K2USb2Se6 in #12 by r²SCAN+rVV10 -> NN U–Se separation 2.82 angstrom, NN Sb–Se separation 2.84 angstrom, NN K–Se separation 3.29 angstrom
PbSc2Te4 in #63 by r²SCAN+rVV10 -> NN Sc–Te separation 2.90 angstrom, NN Pb–Te separation 3.08 angstrom
SrCo4Si6 in I-42m by DFT (r2SCAN) -> NN Co–Si separation 2.21 angstrom, NN Sr–Co separation 2.98 angstrom
NaBiRhO4 in #74 by DFT (r2SCAN) -> NN Rh–O separation 2.03 angstrom, NN Na–O separation 2.20 angstrom, NN Bi–O separation 2.28 angstrom
Na2LiSrBr5 in #36 by r²SCAN+rVV10 -> NN Li–Br separation 2.42 angstrom, NN Na–Br separation 2.89 angstrom, NN Sr–Br separation 3.01 angstrom
KAuS2 in P4/mbm by r²SCAN+rVV10 -> NN Au–S separation 2.36 angstrom, NN K–S separation 3.31 angstrom
C18H14BrNO in #4 by r²SCAN+rVV10 -> NN H–O separation 1.03 angstrom, NN C–H separation 1.08 angstrom, NN C–N separation 1.30 angstrom, NN C–O separation 1.33 angstrom, shortest C–C bond length 1.36 angstrom, NN C–Br separation 1.89 angstrom
AgPu2F8 in #12 by DFT (r2SCAN) -> NN Pu–F separation 2.24 angstrom, shortest F–F bond length 2.34 angstrom, NN Ag–F separation 2.43 angstrom
C17H18N2O2 in #2 by r²SCAN+rVV10 -> NN H–N separation 1.04 angstrom, NN C–H separation 1.08 angstrom, NN C–O separation 1.24 angstrom, NN C–N separation 1.29 angstrom, shortest C–C bond length 1.38 angstrom
TiTaMoGa in P4mm by DFT (r2SCAN) -> NN Ta–Mo separation 2.74 angstrom, NN Ti–Mo separation 2.74 angstrom, NN Ti–Ga separation 2.76 angstrom
V3Al in Fm-3m by DFT (r2SCAN) -> NN V–Al separation 2.64 angstrom, shortest V–V bond length 2.64 angstrom
La2Pd3Ge2 in #12 by DFT (r2SCAN) -> NN Pd–Ge separation 2.59 angstrom, NN La–Ge separation 3.09 angstrom
Ca2Pt3Si in #194 by DFT (r2SCAN) -> NN Pt–Si separation 2.58 angstrom, NN Ca–Pt separation 3.00 angstrom
Dion–Jacobson RbSr2Nb3O10 by DFT (r2SCAN) -> NN Nb–O separation 1.76 angstrom, NN Sr–O separation 2.62 angstrom, NN Rb–O separation 3.16 angstrom
moganite-type AlPO4 in P2/c by DFT (r2SCAN) -> NN P–O separation 1.53 angstrom, NN Al–O separation 1.74 angstrom
Ir2(SO4)3 in #148 by DFT (r2SCAN) -> NN S–O separation 1.47 angstrom, NN Ir–O separation 2.02 angstrom
Cs3Rb2PuO6 in #12 by r²SCAN+U -> NN Pu–O separation 2.02 angstrom, NN Rb–O separation 2.89 angstrom, NN Cs–O separation 2.91 angstrom
Fe3S4 in P-1 by DFT (r2SCAN) -> NN Fe–S separation 2.23 angstrom
PdAl4Si in #166 by DFT (r2SCAN) -> NN Pd–Al separation 2.46 angstrom, NN Al–Si separation 2.61 angstrom
Mg2Pd in #227 by DFT (r2SCAN) -> NN Mg–Pd separation 2.66 angstrom
Y4Ta2Al3C3 in #15 by DFT (r2SCAN) -> NN Ta–C separation 2.13 angstrom, NN Y–C separation 2.49 angstrom, shortest Al–Al bond length 2.61 angstrom
CsYMo2O8 in #13 by DFT (r2SCAN) -> NN Mo–O separation 1.72 angstrom, NN Y–O separation 2.29 angstrom, NN Cs–O separation 3.13 angstrom
TiVSe4 in #10 by r²SCAN+rVV10 -> NN V–Se separation 2.50 angstrom, NN Ti–Se separation 2.53 angstrom
Co5RhSe12 in #12 by r²SCAN+rVV10 -> NN Co–Se separation 2.35 angstrom, NN Rh–Se separation 2.46 angstrom
Gd3ReO7 in #63 by DFT (r2SCAN) -> NN Re–O separation 1.95 angstrom, NN Gd–O separation 2.24 angstrom
Sc7RhCl12 in #148 by DFT (r2SCAN) -> NN Sc–Rh separation 2.49 angstrom, NN Sc–Cl separation 2.57 angstrom
C3S8 in #2 by r²SCAN+rVV10 -> shortest C–C bond length 1.37 angstrom, NN C–S separation 1.65 angstrom, shortest S–S bond length 2.06 angstrom
MoCrNi2 in #123 by DFT (r2SCAN) -> NN Mo–Cr separation 2.54 angstrom, shortest Ni–Ni bond length 2.54 angstrom
RbLiMnCl4 in P21/m by r²SCAN+U+rVV10 -> NN Li–Cl separation 2.24 angstrom, NN Mn–Cl separation 2.41 angstrom, NN Rb–Cl separation 3.12 angstrom
ScZrIr2Ga4 in #38 by DFT (r2SCAN) -> NN Ir–Ga separation 2.53 angstrom, NN Zr–Ir separation 2.78 angstrom, NN Sc–Ir separation 2.81 angstrom
RbNa3WO5 in #12 by DFT (r2SCAN) -> NN W–O separation 1.81 angstrom, NN Na–O separation 2.26 angstrom, NN Rb–O separation 2.95 angstrom
KFeInF6 in #15 by r²SCAN+U -> NN Fe–F separation 2.07 angstrom, NN In–F separation 2.08 angstrom, NN K–F separation 2.67 angstrom